Calculations on C$_5$Ta$_2$V$_2$W (space group P3m1) with optPBE-vdW yield a volume of the unit cell of 106.3 Å³ and a number of atoms in the cell of 10.

With r2SCAN+rVV10, we obtain for Cu$_2$GeNiP$_4$ (space group P1) a volume of the unit cell (Z = 10) of 1245 Å³ and a volume per atom of 15.56 Å³.

Calculations on CoNiSi$_4$ (space group R$\bar{3}$m) with r2SCAN meta-GGA yield a volume of the unit cell (hexagonal axes, 18 atoms) of 227.3 Å³.

Calculations on BrCaCl$_2$Cs (space group P4/mbm) with PBEsol+D3(BJ) yield a volume of the unit cell of 298.5 Å³ and a number of atoms in the cell of 10.

With BLYP, we obtain for η-AuSn$_4$ (space group Ccce) a volume of the unit cell of 578.2 Å³ and a number of atoms in the cell of 20.

Calculations on B$_3$Ir$_2$ (space group P6$_3$/mmc) with DFT (PBEsol) yield a volume of the unit cell of 100.8 Å³ and a number of formula units Z of 2.

Calculations on HfTi2Bi (space group P4/mmm) with r2SCAN meta-GGA yield a volume of the unit cell (4 atoms) of 80.08 Å³.

With DFT (PBEsol), we obtain for α-B$_2$Mo (space group P6/mmm) a volume of the unit cell of 25.92 Å³, a number of atoms in the cell of 3 and a volume per atom of 8.640 Å³.

Calculations on NbRu$_3$ (space group Pmm2) with optB88-vdW yield a volume of the unit cell (Z = 1) of 59.36 Å³.

Calculations on C$_4$Ti$_2$WZr (space group I$\bar{4}$m2) with r2SCAN meta-GGA yield a volume of the unit cell of 173.4 Å³, a number of formula units Z of 2 and a volume per atom of 10.84 Å³.

With DFT-LDA, we obtain for O$_6$PbSnSrTi (space group I$\bar{4}$) a volume of the unit cell of 244.5 Å³ and a number of formula units Z of 2.

With PET-OMAD-S (machine-learned potential), we obtain for MoO$_4$Sr (space group P2$_1$/c) a volume of the unit cell of 367.4 Å³ and a number of atoms in the cell of 24.

Calculations on BF$_3$Lu$_2$O$_3$ (space group R32) with r2SCAN meta-GGA yield a volume of the unit cell (hexagonal axes) of 346.9 Å³ and a number of atoms in the cell of 27.

With r2SCAN meta-GGA, we obtain for CdSn$_3$Te$_4$ (space group P4/mmm) a volume of the unit cell (Z = 1) of 249.6 Å³.

Calculations on Ag$_3$Cu$_2$Sr (space group R3m) with DFT (PBEsol) yield a volume of the unit cell (hexagonal axes, 18 atoms) of 332.4 Å³ and a volume per atom of 18.47 Å³.

With r2SCAN meta-GGA, we obtain for La3Y5Bi4As2Te2 (space group Cm) a volume of the unit cell (32 atoms) of 997.3 Å³ and a volume per atom of 31.17 Å³.

With r2SCAN+U, we obtain for CaFeO3 (space group R-3c) a volume of the unit cell (hexagonal axes, 30 atoms) of 321.6 Å³.

Calculations on Ag$_2$AlCu (space group P3m1) with PET-MAD-S 1.6 (machine-learned potential) yield a volume of the unit cell (4 atoms) of 61.64 Å³.

With DFT (PBEsol), we obtain for Ag$_2$BGaS$_4$ (space group C2) (remark: doubtful: it relaxed to a cell whose proportions differ from the given one's by over 8%) a volume of the unit cell of 291.8 Å³, a number of formula units Z of 2 and a volume per atom of 18.24 Å³.

Calculations on Ba$_4$ClSbTe$_2$ (space group I4/mmm) with r2SCAN meta-GGA yield a volume of the unit cell (Z = 2) of 681.3 Å³.

Calculations on CuB2O4 (space group P42/mnm) with r2SCAN+U yield a volume of the unit cell (Z = 2) of 114.1 Å³.

Calculations on As$_3$Mn$_2$Na$_2$O$_{11}$ (space group C2) with PBE+U yield a volume of the unit cell of 524.5 Å³, a number of formula units Z of 2 and a volume per atom of 14.57 Å³.

With DFT (PBEsol), we obtain for La$_4$O$_9$Sr$_3$ (space group R32) a volume of the unit cell (hexagonal axes) of 873.3 Å³ and a number of atoms in the cell of 48.

Calculations on Ca$_4$S$_3$ (space group R$\bar{3}$m) with r2SCAN meta-GGA yield a volume of the unit cell (hexagonal axes, 21 atoms) of 547.1 Å³ and a volume per atom of 26.05 Å³.